First-principles data

Ba2PdSn6 in P-3m1 was studied in r2SCAN meta-GGA, where its calculated E_gap with SO coupling equals 0.00 eV.
Within r2SCAN meta-GGA, cubic RuTcTiSb in F-43m is found to have a calculated E_gap with SO coupling of 0.00 eV.
Within r2SCAN meta-GGA, CuSnVS4 in Imma is found to have a calculated E_gap with SO coupling of 0.00 eV.
cubic BiAu4Ag in F-43m was studied in HSE06 hybrid DFT, where its calculated E_gap with SO coupling equals 0.00 eV.